1. Sr11Gd3In3As12 (R3): PBE+U (remark: another spin order may be lower) net moment 6.99 μB/formula unit
2. intermetallic MnPdNi<sub>4</sub> (F-43m): PBEsol+SOC net moment 5.25 μB/formula unit
3. intermetallic Zn<sub>5</sub>MnPt<sub>6</sub> (Immm): r2SCAN+rVV10 (remark: not the ground state) net moment 4.45 μB/formula unit
4. sodium scandium selenide (NaScSe<sub>2</sub>) (R-3m): r2SCAN net moment 0.00 μB/formula unit
5. Zr5Ge3 (P63/mcm): PBEsol net moment 0.00 μB/formula unit
6. Co<sub>2</sub>DySiB (P4/mmm): r2SCAN (remark: 4f moments left out) net moment 0.00 μB/formula unit
7. Hf2FeIr5B2 (P4/mbm): r2SCAN net moment 3.84 μB/formula unit
8. Mg2V2O7 (C2/m): HSE06 net moment 0.00 μB/formula unit
9. lithium magnesium zinc arsenide (Li<sub>2</sub>MgZnAs<sub>2</sub>) (P-4m2): r2SCAN net moment 0.00 μB/formula unit
10. BaPm2F8 (C2/m): r2SCAN+rVV10 (remark: 4f moments left out) net moment 0.00 μB/formula unit
11. RbCrS2O8 (P-3): PBEsol+SOC net moment 3.00 μB/formula unit
12. gold indium bromide (AuInBr<sub>4</sub>) (C2/c): PBE net moment 0.00 μB/formula unit
13. intermetallic RhCo<sub>3</sub> (P-6m2): SCAN net moment 6.13 μB/formula unit
14. MnZnS2 (Cm): RPBE net moment 0.00 μB/formula unit
15. bismuth iron aluminum oxide (Bi<sub>2</sub>FeAlO<sub>6</sub>) (P4/mmm): PBE (remark: another spin order may be lower) net moment 1.27 μB/formula unit
16. CuCo3O4 (I4/mmm): r2SCAN+U net moment 0.00 μB/formula unit
17. barium ruthenium germanide (BaRu<sub>2</sub>Ge<sub>2</sub>) (P6<sub>2</sub>22): r2SCAN net moment 0.00 μB/formula unit
18. 2H-AlAuO<sub>2</sub>: r2SCANh net moment 0.00 μB/formula unit
19. CoTcI6 (R3): r2SCAN+U+rVV10 (remark: the magnetic order is undecided) net moment 0.00 μB/formula unit
20. intermetallic Ca<sub>2</sub>Co<sub>3</sub>Au (R-3m): HSE06 (remark: another spin order may be lower) net moment 4.35 μB/formula unit
21. GeSi<sub>2</sub>P<sub>4</sub> (P-3m1): r2SCAN+rVV10 net moment 0.00 μB/formula unit
22. silver mercury selenide (Ag<sub>2</sub>HgSe<sub>2</sub>) (C2/m): r2SCAN net moment 0.00 μB/formula unit
23. Aurivillius-phase SrBi2Ta2O9 (Cmc21): r2SCAN+rVV10 net moment 0.00 μB/formula unit
24. intermetallic MnNbPt<sub>2</sub> (P4/mmm): LDA (VWN) net moment 1.92 μB/formula unit
25. potassium radium tin arsenide (K<sub>4</sub>Ra<sub>2</sub>SnAs<sub>4</sub>) (Cmc2<sub>1</sub>): r2SCAN+rVV10 net moment 0.00 μB/formula unit
26. intermetallic WZnAl<sub>2</sub> (I4/mmm): r2SCAN net moment 0.00 μB/formula unit
27. RuOs2O6 (Pnnm): r2SCAN net moment 0.00 μB/formula unit
28. intermetallic Co<sub>7</sub>AuIn<sub>4</sub> (P-6m2): PBEsol+SOC (remark: another spin order may be lower) net moment 9.76 μB/formula unit
29. SnI<sub>2</sub>O<sub>6</sub>F<sub>2</sub> (P2<sub>1</sub>): r2SCAN+rVV10 net moment 0.00 μB/formula unit
30. potassium cobalt oxide (KCoO<sub>2</sub>) (P6<sub>3</sub>/mmc): r2SCAN+rVV10 net moment 0.00 μB/formula unit
31. vanadium tantalum niobium sulfide (VTa<sub>2</sub>NbS<sub>8</sub>) (Pmmm): RPBE (remark: another spin order may be lower) net moment 1.59 μB/formula unit
32. ZnMn<sub>3</sub>N antiperovskite: mBEEF (remark: other calculations of this phase find no net moment) net moment 10.26 μB/formula unit